First-principles data

Rb$_2$AgTaSe$_4$ in Fddd, No. 70 by r²SCAN+rVV10 -> theoretical density 5.08 g cm⁻³, atomisation energy per atom 4.08 eV atom⁻¹
Pt$_2$SbTe$_2$ in P6$_3$/mmc, No. 194 by r2SCAN -> theoretical density 10.70 g cm⁻³, formation energy ΔE$_{cp}$ relative to the most competing phases 33 meV atom⁻¹, atomisation energy per atom 4.10 eV atom⁻¹, D(E$_F$) 0.34 per eV per atom
MnNi$_3$N in Pm$\bar{3}$m, No. 221, double counting: fixed, kelvin: 600 by PBEsol+DMFT at 600 K with a fixed double counting -> magnetic-ion PDOS normalized to the total DOS at the poorer DMFT gap edge (0 when the gap is absent or determined by a wide band) 0.0 %
Pb2Mn7O9 in Amm2 by r²SCAN+U (remark: the magnetic order is undecided) -> magnetic moment 0.28 Bohr magnetons per atom
Ge$_3$Re$_4$Se$_6$ in Imm2, No. 44 by r²SCAN+rVV10 -> theoretical density 9.40 g cm⁻³, atomisation energy per atom 4.84 eV atom⁻¹
Th2PdC2 in I4/mmm by r2SCAN -> volume per atom 18.4 Å3/atom
wurtzite AlN in P63mc by PBEsol -> bulk elastic modulus 201 GPa; vs experiment: bulk modulus = 220 GPa (wurtzite)
TaNSe in Pmmn, No. 59 by r2SCAN -> theoretical density 7.81 g cm⁻³, formation energy ΔE$_{cp}$ relative to the most competing phases -13 meV atom⁻¹
PbFe$_2$O$_4$ in P6$_3$, No. 173 by r²SCAN+U -> magnetic moment 0.00 Bohr magnetons per atom
Cs$_2$MgVCl$_6$ in P$\bar{3}$m1, No. 164 by r²SCAN+U -> theoretical density 3.23 g cm⁻³, formation energy ΔE$_{cp}$ relative to the most competing phases 5 meV atom⁻¹
Na$_4$Br$_3$Cl in Pm$\bar{3}$m, No. 221 by PBE -> electron band mass 0.33 m_e
fcc Ni, spin polarization neglected by r2SCAN -> bulk elastic modulus 232 GPa; vs experiment: Ni (Fm-3m): bulk modulus = 183 GPa (isothermal)
La$_2$GeI$_2$ in R$\bar{3}$m, No. 166 by HSE06 -> computed minimum vertical gap between the valence and conduction bands 0.79 eV
4H-SiC, -1% equibiaxial strain in (0001) by WC -> electron band mass 0.35 m_e; vs experiment: unstrained SiC (4H, P63mc): electron mass = 0.36 m_e (300 K)
HfMoC in P3m1, No. 156 by PBEsol -> frequency of the lowest Γ-point optical mode (negative values denote imaginary frequencies) 129.3 1/cm, ρ$_{ab}$ (phonon-limited, 300 K) 103.0 μΩ-cm, electron mean free path (EMFP) at 300 K 1.742 nm
Li$_2$MnFeO$_4$ in C2/c, No. 15 by PBE+U -> theoretical density 4.11 g cm⁻³
Li3TaS4 in P21/m, no spin by r2SCAN -> theoretical density 3.57 g cm⁻³, atomisation energy per atom 4.35 eV atom⁻¹
InAl$_2$N$_3$ in I$\bar{4}$m2, No. 119 by LDA -> computed E$_g$ (direct) 1.937 eV
TaMo$_3$ in P4/mmm, No. 123, at the lattice parameters of WMo$_3$ by PBE -> mean magnitude of the group velocity on the Fermi surface 6.780 10⁵ m/s
tetragonal SiS$_2$ in I$\bar{4}$2d, No. 122 by PBEsol on HSE06 bands with spin–orbit coupling -> directionally averaged electron mobility at 300 K 126.4 cm²/(V s), μ$_n$ (⊥ c, T = 300 K) 114.5 cm²/(V s), 300 K electron mobility along the crystallographic c-axis 150.2 cm²/(V s), directionally averaged electron mobility in the plane of the applied strain at T = 300 K 114.5 cm²/(V s), μ$_e$ at 300 K (⊥ strained plane) 150.2 cm²/(V s), one-third of the trace of the hole mobility tensor at 300 K 23.27 cm²/(V s)
K$_3$SbO$_3$Te in P6$_3$mc, No. 186 by the learned potential PET-MAD, at its own relaxed structure and not DFT's -> MLIP-relaxed volume 31.74 Å3/atom, formation energy from a machine learning potential at its own optimized geometries -1.365 eV atom⁻¹, ΔE$_{MLIP}$ vs. competing phases (all phases MLIP-relaxed) 215 meV atom⁻¹
tetragonal PtS, +3% axial strain along [001] at fixed cross-section by GW (G0W0@PBE) (remark: doubtful: the gap is so narrow that the bands may be crossed or inverted) -> computed band gap 0.08 eV; vs experiment: unstrained PtS (P42/mmc): band gap = 0.64 eV (thermal gap)
B4 Co4 Nd1 in P4₂/n, #86 by PBE -> formation energy per atom -0.47 eV atom⁻¹
K$_3$BiO$_3$ in Cm, No. 8, spin polarization neglected by r2SCAN -> volume per atom 22.1 Å3/atom